Computed values

| Formula | Symmetry | Functional | Remark | Result | measured |
|---|---|---|---|---|---|
| SrGa2As2O7 | R32 | r²SCAN | without LO-TO splitting | ω_max(Γ) 958 cm^-1 | - |
| Os2Si3 | No. 60 | HSE06+D3 | - | theoretical minimum direct band gap 1.49 eV | band gap = 2.3 eV (Ru2Si3 type, orthorhombic, 300 K, direct) |